First-principles data

compound; space group; system; functional; remark; result
triclinic Ag2 F8 Pd1 Ru1; P-1; -; r2SCAN; -; "∂Eg/∂p -3.1 meV/GPa; calculated V(dE_g/dV) 0.10 eV; calculated direct band gap deformation potential ∂Eg,dir/∂ln V 0.20 eV; slope of ln(magnetic moment) vs. ln(volume) 0.09; bulk modulus B 32.1 GPa"
Na3BiSb2Se6; P-1; -; r2SCAN; -; calculated Eg 1.28 eV
rhombohedral C2 Nb1 Zr1; R-3m; -; r2SCAN; -; "median-to-maximum ratio of the plasma frequencies along the three principal axes 0.94; solar absorption efficiency of a flat surface 48 %; daylight transmittance at a film thickness of 10 nm 49 %; −ε′/ε″ (633 nm) 0.00; reflectance R at λ = 633 nm 28 %; 633 nm reflectivity contrast between light polarizations 3 points"
monoclinic Cl1 Ga1 Mg1 S3 Zn1; P21/c; -; HSE06; -; cell volume per atom 22.6 Å^3/atom
monoclinic F2 O2 Zn1; P2/c; -; r2SCAN+rVV10; without LO-TO splitting; highest Γ-point phonon frequency 1615 cm-1
Na2YPuS4; P2/m; -; r2SCAN; -; magnetic moment at the Pu site 4.71 μB
tetragonal Au4 Mg3 Ta5; P4/mmm; -; PBEsol; -; formation energy -0.30 eV atom⁻¹
tetragonal As4 Be1 Ge2 Zn1; I-4; under uniaxial strain of +1% in the [110] direction; r2SCAN+D3(BJ); -; calculated Eg^dir 1.102 eV
tetragonal Mg1 Pd1 Pt1 Zn1; I-4m2; -; r2SCAN; -; maximum ρλ over the transport axes 16.6 ×10⁻¹⁶ Ω m²
Pm-3m TmTl(100) on P-4m2 AlInP2(001) [zincblende (100)]; -; -; r2SCAN+rVV10; -; "smallest cross-interface atomic separation 2.68 Å; interface dipole (ID) -0.41 eV"
monoclinic Ni1 Pt1 Sn2 Ti2; Pm; -; r2SCAN shifted to the HSE06 gap; -; "real part of the refractive index for E ∥ c at 589 nm 5.43; RI at 589 nm (along b) 5.80; RI (589 nm, ⊥ bc plane) 5.94"
YTiN2; R-3m; -; PBEsol+DMFT; -; "max. long-lived d moment (PM state) 0.095 μB; maximum short-time (τ = 0) d-shell moment 1.369 μB; quasiparticle mass renormalization 1.135"